Simulation summary

- Cu2NiO4 (Fdd2, #43): r²SCAN+U shortest Cu–O distance 1.81 angstrom, shortest Ni–O distance 2.01 angstrom
- delta-CsPbI3 (Pnma): r²SCAN+rVV10 VB1–VB2 splitting 0.00 eV
- TiGa3(112) deposited on Rb2S(110): r²SCAN+rVV10 shortest nearest-neighbour distance across the interface 2.45 angstrom, interface dipole Δ 2.65 eV
- GaIn3Se4 (Cm, #8): HISS+SOC calculated bandgap energy 1.53 eV
- (100)-oriented Ni2Sb2Y surface (P4/nmm, #129), 8.7 Å film: HSE06 workfunction 4.26 eV
- ZrTiIr2Sb2 (Pm): r2SCAN hole effective mass mh* at 2° from [100] 0.74 m_0, hole mass 2° off the ab-plane normal 0.79 m_0, hole mass along the b-axis 0.80 m_0
- Ba2TaO3N (Cmcm), holes: HSE06 + SOC thermopower S with 1e+18 carriers/cm³ at 600 K 589 μV/K, thermopower S with 1e+19 carriers/cm³ at 600 K 390 μV/K, thermopower S with 1e+20 carriers/cm³ at 600 K 194 μV/K, thermopower S with 1e+21 carriers/cm³ at 600 K 41 μV/K
- chalcopyrite copper gallium telluride, -1.5% uniaxial strain along [110]: PBEsol+D3(BJ) E_strain 1.423 meV atom⁻¹, applied uniaxial stress (σ > 0 for tension) -1.163 GPa
- Sr(111) on SrF2(110) (fluorite structure): r²SCAN+rVV10 interfacial distance 2.28 angstrom
- In2P4SnZn (I-42m, #121), Al replacing Sn, in the growth that favours it most: r²SCAN with HSE06 band edges midgap formation energy 0.18 eV
- Cs2O12RuTe3 (R-3m, #166): r2SCAN effective mass of conduction electrons within the a–b plane 3.1 m_0, c-axis electron effective mass 23 m_0
- NaAg3ZrSe4 (P-43m): PBEsol B0 36 GPa
- F6GaNaPb (P312, #149): r2SCAN calculated Eg (direct) 5.53 eV, calculated band gap with SOC 4.83 eV
- AcRbS2 (P63/mmc, #194): PBEsol ε(0) 11.6
- In2O16Rb2Te6 (P-1, #2), antisite In on the Rb sublattice: DD-RSH-CAM (remark: further charges may be stable) (+2/+1) level relative to the valence band maximum 2.55 eV, (+2/+1) level's depth below the conduction band minimum 3.19 eV, (+1/0) level relative to the valence band maximum 2.56 eV, (+1/0) level's depth below the conduction band minimum 3.17 eV
- AlGaN (Al fraction 0.1875)/In0.1875Al0.6875Ga0.125N heterojunction grown on GaN(0001): HSE06 + SOC (remark: this method failed a lab check: barrier for holes) VBO (first layer relative to the second layer) 0.187 eV